DFT results

formula, space group, method, result
Bi1 La4 Se1 Te2, #10, r²SCAN+rVV10, unscreened plasma energy of the conduction electrons 3.16 eV; lowest bare plasma energy over all polarisations 2.81 eV; first (lowest) plasmon energy 10.70 eV; solar absorptance αs (opaque) 59 %; luminous transmittance of a 10 nm thick film 58 %; spectral width of the indefinite-permittivity range 0.00 eV
strontium gold aluminum silicide (Sr3AuAl3Si2), #189, DFT-r2SCAN, "unscreened plasma energy of the conduction electrons 1.91 eV; first (lowest) plasmon energy 13.19 eV; solar absorptance αs (opaque) 45 %; luminous transmittance of a 10 nm thick film 17 %; spectral width of the indefinite-permittivity range 0.00 eV; mean ε2 over 800–2500 nm (interband only, no Drude term) 21"